First-principles data

Formula & Space group & Theory & Result \\
\hline
BaSrHfTiO$_6$ & Pmm2 & r2SCAN & unit cell volume 134.2 Å³; number of formula units Z 1 \\
TaMo$_2$Se$_2$Te$_4$ & P3m1 & r2SCAN+rVV10 & volume of the unit cell 226.4 Å³; number of formula units Z 1 \\